First-principles data

We ran r²SCAN + SOC on TiP2 (Pnma) (remark: The undoped crystal's own electrons and holes change the coefficient by 10 μV/K or more up to 10²¹ per cm³ at 300 K, up to 10²¹ at 600 K and up to 10²¹ at 900 K, and the second set's often at heavier doping and lower temperature too. Those values, of which some even have their sign reversed, hang on the overlap, and on giving electrons and holes the same relaxation time. r2SCAN can close a real gap) and found that its undoped Seebeck coefficient with scattering by density of states (300 K) is 32 μV/K and its undoped Seebeck coefficient with scattering by density of states (600 K) is 24 μV/K.